Simulation summary

L10 titanium aluminide, +1.5% uniaxial deformation along [110] / EAM (force field) / lowest optical phonon at the zone centre (negative if imaginary): 150.4 cm⁻¹
tetragonal Ge1 Hf2 O8 Si1 [I-4m2, tetragonal] / DFT (LDA) / lowest optical phonon at the zone centre (negative if imaginary): 95.04 cm⁻¹
LaNiAs [P63/mmc] / DFT-PBEsol / lowest optical phonon at the zone centre (negative if imaginary): 65.28 cm⁻¹
trigonal Au2 Mo1 Pd2 [P-3m1, trigonal] / DFT-PBEsol / lowest optical phonon at the zone centre (negative if imaginary): 32.93 cm⁻¹
orthorhombic Mn1 Pd2 [Cmcm, orthorhombic] / DFT-PBEsol (remark: not the ground state) / lowest optical phonon at the zone centre (negative if imaginary): 45.97 cm⁻¹
hexagonal tantalum digermanide [P6222, hexagonal], P = 5 GPa / PET-OMAD-S (machine-learned potential) / lowest optical phonon at the zone centre (negative if imaginary): 101.2 cm⁻¹
rhombohedral La1 Sb1 Sc1 Te1 [R3m, rhombohedral] / MACE-MPA-0 (machine-learned potential) / lowest optical phonon at the zone centre (negative if imaginary): 101.9 cm⁻¹
rhombohedral Al1 Cu2 La1 [R-3m, rhombohedral] / PET-MAD-S 1.6 (machine-learned potential) / lowest optical phonon at the zone centre (negative if imaginary): 100.1 cm⁻¹
triclinic Br3 Cl1 Cs1 Cu2 Tl1 [P1, triclinic], -2.4% (001) biaxial strain / DFT-PBEsol / lowest optical phonon at the zone centre (negative if imaginary): 16.66 cm⁻¹ / mean electronic relative permittivity: 3.893 / long-wavelength refractive index (mean over directions): 1.973
tetragonal C1 Ge3 Pb4 [P-4m2, tetragonal] / PET-OMat-S (machine-learned potential) (remark: metallic, and in good metals electrons carry most of the heat; the lattice part leaves out scattering by electrons, so may be too high) / lowest optical phonon at the zone centre (negative if imaginary): 26.47 cm⁻¹ / mean lattice thermal conductivity at 300 K: 4.196 W/(m K) / lattice thermal conductivity across the c axis at 300 K: 4.324 W/(m K) / lattice thermal conductivity along the c axis at 300 K: 3.939 W/(m K) / mean lattice thermal conductivity at 300 K with a single isotope of each element: 4.236 W/(m K)
cubic Ba2 O6 P1 Sb1 [Fm-3m, cubic] / DFT-r2SCAN / lowest optical phonon at the zone centre (negative if imaginary): -161.3 cm⁻¹
trigonal As2 Os3 [P-3m1, trigonal], +3% shear deformation between [0001] and [11-20] / PET-OMat-S (machine-learned potential) / lowest optical phonon at the zone centre (negative if imaginary): 74.34 cm⁻¹
orthorhombic Ga1 Mg1 Ru1 [Pmmm, orthorhombic], +2.4% (100) biaxial strain / DFT-HSE06 / lowest optical phonon at the zone centre (negative if imaginary): 144.1 cm⁻¹
trigonal germanium selenide [P3m1, trigonal] / r2SCAN+rVV10 (remark: doubtful: it relaxed to a cell whose proportions differ from the given one's by over 8%) / lowest optical phonon at the zone centre (negative if imaginary): 184.6 cm⁻¹
hexagonal C3 Cr1 Mo1 W1 [P-6, hexagonal] / PET-OMat-S (machine-learned potential) / lowest optical phonon at the zone centre (negative if imaginary): 222.1 cm⁻¹
hexagonal Pt1 Sc1 Sn1 [P63mc, hexagonal] / DFT-PBEsol / lowest optical phonon at the zone centre (negative if imaginary): 66.66 cm⁻¹ / resistivity from phonons at 300 K (in the basal plane): 46.17 μΩ cm / resistivity from phonons at 300 K (along c): 42.50 μΩ cm / electron-phonon coupling constant λ: 0.702 / electrons' mean free path at 300 K: 3.786 nm